Simulation summary

Formula & Symmetry & Method & Result \\
\hline
MgZn2Se3 & Imm2 & DFT (r2SCAN) & unit-cell volume 286.3 Å³; number of atoms in the cell 12 \\
Nb$_{2}$TaHfSi$_{4}$ & No. 47 & DFT (PBE) & unit-cell volume (8 atoms) 130.1 Å³ \\
Dy$_{2}$SiO$_{4}$Se & No. 57 & DFT (r2SCAN) & unit-cell volume (32 atoms) 447.0 Å³ \\
Ni$_{4}$LaGe & No. 65 & DFT (PBEsol) & unit-cell volume 171.0 Å³; number of formula units Z 2; volume per atom 14.25 Å³ \\